DFT results

Au2 Cu3 Pd4 (C2/m, No. 12) was studied in r2SCAN, where its energy above the ground-state hull equals 23 meV per atom, its cohesion energy equals 3.99 eV per atom, its total density of states (TDOS) at EF equals 0.48 per eV per atom, its unrenormalized Sommerfeld coefficient γ0 equals 10.08 mJ/(mol K²), its crystal density equals 12.91 g cm⁻³ and its formation energy E_f calculated with spin–orbit coupling (SOC) equals -0.112 eV per atom.
Within r2SCAN, Hg3 Zr1 (Pm-3m, No. 221) is found to have an energy above the ground-state hull of 6 meV per atom, a cohesion energy of 1.89 eV per atom, a total density of states (TDOS) at EF of 0.81 per eV per atom, an unrenormalized Sommerfeld coefficient γ0 of 7.60 mJ/(mol K²), a crystal density of 13.43 g cm⁻³ and a formation energy E_f calculated with spin–orbit coupling (SOC) of -0.178 eV per atom.